Calculated properties

Compound & Symmetry & Case & Theory & Remark & Result \\
\hline
Mg$_2$Cd$_2$Te$_3$Se & No. 5 & Cd vacancy (VCd) & HSE06 & further charges may be stable & charge-state transition level (2+/0) referenced to the VBM 0.57 eV; charge-state transition level (2+/0) under the CBM 1.75 eV; acceptor ionization energy (0/-) 0.95 eV; charge-state transition level (0/-) under the CBM 1.38 eV; charge-state transition level (-/2-) referenced to the VBM 0.97 eV; charge-state transition level (-/2-) under the CBM 1.36 eV \\
rock-salt CdTe & Fm-3m & -1.5% biaxial strain in the (110) plane & HSE06 & - & electronic DOS in a window of about ±0.2 eV centered on the Fermi energy 0.311 states/eV per atom; mean Fermi speed 5.316 10⁵ m/s; E$_{strain}$ 3.997 meV/atom; half-trace of the in-plane stress tensor (compression negative) -1.372 GPa \\
MgPtIn & No. 189 & - & r2SCAN & - & density of states at the Fermi level with spin-orbit coupling 0.33 per eV per atom \\
AgSnTeSe$_4$ & No. 74 & - & r2SCAN+rVV10 & - & Bader volume averaged over Ag sites 23.2 Å^3; Bader volume averaged over Sn sites 19.0 Å^3; Bader volume averaged over Te sites 23.7 Å^3; Bader volume averaged over Se sites 30.5 Å^3 \\
La$_2$Fe$_5$Ir$_{12}$ & No. 166 & - & r2SCAN & - & E$_f$ -0.27 eV/atom \\
aluminum antimonide (100) with a diiridium phosphide (100) overlayer & - & - & r2SCAN+rVV10 & this method failed a lab check: work of separation & work of separation 3.96 J/m^2 \\
Ni$_{12}$Pt$_2$Si$_7$ & No. 174 & - & r2SCAN & - & per-atom electron population of the occupied Ni(3d) states 8.9; band center ε_3d − E$_F$ of occupied Ni states -2.25 eV; per-atom electron population of the occupied Pt(5d) states 9.0; band center ε_5d − E$_F$ of occupied Pt states -4.10 eV; per-atom electron population of the occupied Si(3p) states 3.0; band center ε_3p − E$_F$ of occupied Si states -5.04 eV \\
NASICON-type Na$_4$Fe$_2$(PO$_4$)$_3$ & - & - & r2SCAN+U shifted to the HSE06 gap & - & high-frequency dielectric constant 7.78; optical constant n at 589 nm 1.66; long-wavelength birefringence 2.483; Δn(589 nm) 0.266; E$_{onset}$ (direct absorption, α = 1/μm) 0.41 eV \\
Zr2SbSe6 & C2/m & - & r2SCAN+rVV10 & - & electronic density of states at the Fermi level N(E$_F$) 0.25 per eV per atom \\
Ba4Nb2O9 & P63/m & Nb 3d core level, reference: niobium, in space group 229 & r2SCAN & - & binding energy E$_B$ (E$_{VBM}$ = 0) 204.39 eV; chemical shift of the core level 2.09 eV; initial-state shift 0.07 eV; final-state contribution to the CLS 2.02 eV \\
Sc4Hf3O12 & P-1 & - & HSE06 & - & calculated minimum vertical gap between the valence and conduction bands 6.09 eV; calculated electronic band gap E$_g$ with SOC included 5.98 eV \\
Y$_2$HfS$_5$ & No. 62 & - & HSE06 & - & calculated band gap E$_g$ 2.05 eV \\
Y$_2$MnO$_4$(AsO$_4$) & No. 119 & - & r2SCAN & - & net magnetization 0.00 μB/atom \\
K$_4$RuH$_6$ & No. 167 & - & r2SCAN & - & electric field gradient V$_{zz}$ at Ru 0.083 ×10²¹ V/m²; EFG asymmetry parameter η at the Ru site 0.00; magnitude of e²qQ/h at the Ru site 0.924 MHz; max. NQR freq. (Ru) 0.277 MHz; electric field gradient V$_{zz}$ at H 0.77 ×10²¹ V/m²; EFG asymmetry parameter η at the H site 0.07 \\
HgN$_2$ & No. 12 & - & HSE06 & - & calculated band gap E$_g$ 1.51 eV \\
BaLa2ZnS5 & I4/mcm & S vacancy, site 4c at 0 0 0 & r2SCAN with HSE06 band edges & further charges may be stable & E$_{ZPL}$ (hole capture, initial charge +1) 2.16 eV; relaxation energy E$_{rel}$ (hole capture, initial charge +1) 0.23 eV; average phonon energy ⟨ħω⟩ for hole trapping at a defect of charge +1 27 meV; lower bound on the Huang–Rhys factor S for hole capture in charge state +1 8.7; classical hole capture barrier (q = +1) 4.00 eV; emission maximum assuming radiative hole capture by a center of charge +1 1.93 eV \\